Computed values

When a (001)-oriented surface of orthorhombic Ti$_2$GeSi$_3$ (Amm2) is calculated with r²SCAN (remark: on the Si side of (001), O next to Si, H to Si and Ti), the energy of H2O's fragments side by side in r2SCAN is -0.78 eV.
When tetragonal SnBi$_2$As$_3$ (I4/mmm) is calculated with r2SCAN+rVV10, the colour CIELAB (L*) is 95, the colour CIELAB (a*) is 0.00, the colour CIELAB (b*) is -1 and the colour CIELAB (C*) is 1.
We ran r²SCAN on Si3C (P-4m2) (at 300 K) (remark: metallic, and in good metals electrons carry most of the heat; the lattice part leaves out scattering by electrons, so may be too high) and found that its lattice thermal conductivity (a) is 92 W/(m K), its lattice thermal conductivity (b) is 92 W/(m K) and its lattice thermal conductivity (c) is 83 W/(m K).
We ran HSE06 on monoclinic Be$_2$MnCl$_6$ (C2/c) and found that its calculated least direct gap is 5.97 eV.
We ran PET-MAD-S 1.6+D3(BJ) (machine-learned potential) on rhombohedral Ag$_2$SnCl$_6$ (R$\bar{3}$) and found that its shear modulus (Hill average) is 9.37 GPa, its Young's modulus (Hill average) is 24.31 GPa, its elastic constant C11 is 40.81 GPa, its elastic constant C12 is 21.31 GPa, its elastic constant C13 is 8.46 GPa and its elastic constant C33 is 28.57 GPa.
We ran r2SCAN with HSE06 band edges on an O monovacancy in cubic lanthanum oxide and found that its zero phonon line (hole capture at charge +1) is 2.97 eV, its relaxation energy (hole capture at charge +1) is 0.67 eV, its mean phonon energy (hole capture at charge +1) is 50 meV, its lower bound on the Huang Rhys factor (hole capture at charge +1) is 13.3, its classical barrier to nonradiative capture (hole capture at charge +1) is 1.99 eV and its emission peak if radiative (hole capture at charge +1) is 2.30 eV.
When FrGd2F7 (Cmmm) is calculated with r²SCAN, the nearest neighbours (Gd–F) is 2.25 Å and the nearest neighbours (Fr–F) is 3.16 Å.
When trigonal Y$_2$Sc$_2$C (P$\bar{3}$m1) is calculated with r²SCAN, the electrons per atom (filled shells, Y 4d) is 2.1, the band centre from the Fermi level (filled shells, Y 4d) is -0.79 eV, the electrons per atom (filled shells, Sc 3d) is 1.6, the band centre from the Fermi level (filled shells, Sc 3d) is -1.83 eV, the electrons per atom (filled shells, C 2p) is 3.5 and the band centre from the Fermi level (filled shells, C 2p) is -2.25 eV.
We ran HSE06 on La2Re3O9 (I23) and found that its formation energy is -2.3 eV/atom.
When an O monovacancy in rhombohedral In$_6$TeO$_{12}$ (R$\bar{3}$) (18f site at (0.02, 0.22, 0.4), most favorable growth conditions for the defect) is calculated with r2SCAN with HSE06 band edges (remark: further charges may be stable), the formation energy with Fermi level in mid gap is -0.33 eV.
When BaOsH9 (P63/mmc) is calculated with HSE06, the calculated band gap is 0.0 eV.
When rhombohedral In$_3$GaSe$_3$S (R3m) (shear strain of +4.5% between the [1$\bar{1}$00] and [0001] directions) is calculated with PBE0, the calculated smallest direct gap is 1.862 eV.
When orthorhombic Ni$_3$Sn$_2$Sb (Cmcm) is calculated with SCAN, the density of states within about 0.4 eV of the Fermi level is 0.455 states/eV per atom.
When monoclinic Y$_4$O(NO$_3$)(OH)$_9$ (yttrium oxide hydroxide nitrate) (P2$_1$) is calculated with r²SCAN (remark: without LO-TO splitting), the highest zone-center phonon frequency is 3834 cm-1.
When the fcc Pt(111)/hexagonal ZrB$_2$(0001) interface, lattice match 2 is calculated with r2SCAN+rVV10, the work of separation is 6.14 J/m², the shortest distance across is 2.58 Å and the contact potential is 1.15 eV.
We ran r2SCAN with the gap of HSE06, with independent particles on cubic Y$_2$Pd$_2$O$_7$ (Fd$\bar{3}$m) and found that its film's extinction coefficient k at 193 nm is 1.56 and its film's refractive index n at 193 nm is 1.30.
When tetragonal FeRh$_2$Pd (P4/mmm) is calculated with r²SCAN, the mean Bader charge (Fe) is 0.68 e, the mean Bader charge (Rh) is -0.30 e and the mean Bader charge (Pd) is -0.08 e.
When a F dopant on a S site in tetragonal K$_5$AgO$_2$S (P4/mmm) (under the most favorable growth conditions for the defect) is calculated with r2SCAN+rVV10 with HSE06 band edges (remark: further charges may be stable), the formation energy with Fermi level at valence band top (charge +1) is -0.65 eV, the formation energy with Fermi level at valence band top (charge 0) is 2.05 eV and the formation energy with Fermi level at valence band top (charge -1) is 5.26 eV.
We ran r²SCAN on K2SnF6·H2O (Fddd) and found that its energy above hull is 42 meV/atom, its cohesive energy is 3.94 eV/atom, its density is 3.03 g/cm³ and its formation energy with spin-orbit coupling is -2.459 eV/atom. As measured, K2SnF6(H2O) (α (monoclinic)) has a density of 3.053 g/cm³ (single crystal, specific gravity).
We ran r2SCAN+rVV10 on monoclinic TaNBrCl (C2/m) and found that its bulk modulus is 30 GPa.
We ran r²SCAN on tetragonal Hf$_3$Si (I4/mmm) and found that its electrons per atom (filled shells, Hf 5d) is 3.1, its band centre from the Fermi level (filled shells, Hf 5d) is -2.05 eV, its electrons per atom (filled shells, Si 3p) is 3.0 and its band centre from the Fermi level (filled shells, Si 3p) is -3.42 eV.
When tetragonal Y$_2$Pt$_4$InGe$_3$ (P$\bar{4}$m2) is calculated with r²SCAN, the formation energy is -0.9 eV/atom.
When amorphous Hf$_{0.35}$Te$_{0.65}$O$_2$ is calculated with r2SCAN+rVV10 (remark: a learned potential made the glass), the density is 6.530 g/cm³, the Young's modulus is 61.575 GPa, the mean coordination of the cations is 4.798, the mean bond length is 2.027 Å and the formation energy is -2.011 eV/atom.
When trigonal Nd$_2$BiO$_2$ (P$\bar{3}$m1) is calculated with r2SCAN+rVV10, from the Fermi surface, the mean plasma frequency is 3.70 eV.